Computed values

| crystal | space group | case | method | remark | result |
|---|---|---|---|---|---|
| beta-mercury tetraborate | - | - | r²SCAN | - | highest linear electro-optical (Pockels) coefficient 4.92 pm/V; max. electro-optic FOM (n³r) 39.5 pm/V; maximum electro-optic figure of merit n³r/ε (ε along the field) 2.97 pm/V |
| Zr3TaC2 | Pm | - | HSE06 | - | near-Fermi-level density of states (DOS, window half-width ≈ 0.4 eV) 0.492 states/eV per atom |
| SmCu2Si2 | C2/m | - | HSE06 | - | near-Fermi-level density of states (DOS, window half-width ≈ 0.4 eV) 0.287 states/eV per atom; maximum spin magnetic moment on a single atom 5.134 μB |
| triclinic Ba4Pt3O9 | P1, triclinic | - | r²SCAN | - | Pt–O nearest-neighbor distance 1.97 Å; Ba–O nearest-neighbor distance 2.58 Å |
| orthorhombic CrHfTaC3 | Imm2, orthorhombic | - | optPBE-vdW | - | near-Fermi-level density of states (DOS, window half-width ≈ 0.4 eV) 0.436 states/eV per atom; spin polarisation of the electronic states near the Fermi level 38.33 %; maximum spin magnetic moment on a single atom 1.976 μB |
| cubic Ti4Sb3 | I-43d, cubic | - | r²SCAN | - | real part ε_1 of the complex permittivity for 633 nm light 2.4; imaginary relative permittivity (2nk) at 633 nm 15 |
| AuCl | P3221 | - | r²SCAN | - | r2SCAN electronic dielectric constant 3.94 |
| orthorhombic Cu(H2PO2)2 (copper hypophosphite) | Pbca, orthorhombic | - | r²SCAN+rVV10 | the magnetic order is undecided | magnetic moment per atom 0.00 μB/atom |
| Mg2CuAu5 | Pbam | - | r²SCAN | - | calculated band-gap energy 0.00 eV |
| orthorhombic Ag10PtAu | Fmmm, orthorhombic | ε_biax = -1.5% in the (100) plane | MACE-MPA-0 (machine-learned potential) | - | softest optical mode frequency at q = 0 (negative if unstable) 45.49 1/cm |
| tetragonal Li2Mg3Au2Cd | P-4m2, tetragonal | - | r²SCAN | - | luminous transmittance of a 10 nm thick film 62 %; width of the hyperbolic region 0.00 eV; mean interband ε″ (800–2500 nm) 24 |
| cubic Ca6InGaO2 | Fm-3m, cubic | at p = 4 GPa | PBEsol+D3(BJ) | - | calculated band-gap energy 0.00 eV |